{"formula": "Sr₂CaBN₃", "sg": "P4/mmm, tetragonal", "xc": "r2SCAN", "E_form [eV atom⁻¹]": -1.18}
{"formula": "BaNiP2O7", "sg": "P-1", "xc": "r2SCAN+U", "E_form [eV atom⁻¹]": -2.62}
{"formula": "Sc₅Rh₆Au", "sg": "Immm, orthorhombic", "xc": "r2SCAN", "E_form [eV atom⁻¹]": -0.95}
{"formula": "Tl2NiO4", "sg": "Ima2", "xc": "r2SCAN+U", "E_form [eV atom⁻¹]": -0.80}
{"formula": "Y₃IrSi₂", "sg": "Pnma, orthorhombic", "xc": "r2SCAN", "E_form [eV atom⁻¹]": -0.93}
{"formula": "RbMg₄Sb₂As", "sg": "P4/mmm, tetragonal", "xc": "r2SCAN+rVV10", "E_form [eV atom⁻¹]": -0.66}
{"formula": "W₂Fe₃Co", "sg": "P6₃/mmc, hexagonal", "xc": "r2SCAN", "E_form [eV atom⁻¹]": 0.11}
{"formula": "ZrCo₆Zn₅", "sg": "Cmmm, orthorhombic", "xc": "r2SCAN", "E_form [eV atom⁻¹]": 0.01}
{"formula": "yttrium titanium tantalum oxide", "sg": "P2₁/c, monoclinic", "xc": "r2SCAN", "E_form [eV atom⁻¹]": -3.49}
{"formula": "Ti₂CuAl", "sg": "P4/mmm, tetragonal", "xc": "r2SCAN", "E_form [eV atom⁻¹]": -0.28}
{"formula": "LaSnSbO6", "sg": "P-31c", "xc": "TM", "E_form [eV atom⁻¹]": -2.32}
{"formula": "Ba2LaTaO6", "sg": "P21/c", "xc": "r2SCAN", "E_form [eV atom⁻¹]": -3.38}
{"formula": "Re₂TeSe₂S", "sg": "P1̄, triclinic", "xc": "r2SCAN+rVV10", "E_form [eV atom⁻¹]": -0.43}
{"formula": "Ag₂CdGeSe₂Te₂", "sg": "P1, triclinic", "xc": "PET-MAD-S 1.6 (machine-learned potential)", "E_form [eV atom⁻¹]": -0.21}
{"formula": "Bi₃SbTe₃", "sg": "P2₁/m, monoclinic", "xc": "HSE06", "E_form [eV atom⁻¹]": -0.13}
{"formula": "WGaSi", "sg": "Cmce, orthorhombic", "xc": "r2SCAN", "E_form [eV atom⁻¹]": -0.01}
{"formula": "WAl₄", "sg": "Cm, monoclinic", "xc": "PBEsol", "E_form [eV atom⁻¹]": -0.14}
{"formula": "pyrochlore Y₂V₂O₇", "xc": "r2SCAN+U", "E_form [eV atom⁻¹]": -3.21}
{"formula": "L12 PdCu₃", "sg": "Pm3̄m, cubic", "xc": "r2SCAN+rVV10", "E_form [eV atom⁻¹]": -0.10}
{"formula": "VCrInC", "sg": "P3̄m1, trigonal", "xc": "r2SCAN", "E_form [eV atom⁻¹]": -0.23}
{"formula": "AgTlS₂", "sg": "R3̄m, rhombohedral", "xc": "r2SCAN", "E_form [eV atom⁻¹]": -0.19}
{"formula": "Sr₉Nb₇O₂₄", "sg": "R3̄, rhombohedral", "xc": "r2SCAN", "E_form [eV atom⁻¹]": -3.10}
{"formula": "Th₇Rh₃", "sg": "P6₃mc, hexagonal", "xc": "r2SCAN", "E_form [eV atom⁻¹]": -0.61, "measured": "formation enthalpy -757.3 kJ/mol (hexagonal, 298 K)"}
{"formula": "ZrPd₄Zn₃", "sg": "R3̄m, rhombohedral", "xc": "r2SCAN", "E_form [eV atom⁻¹]": -0.61}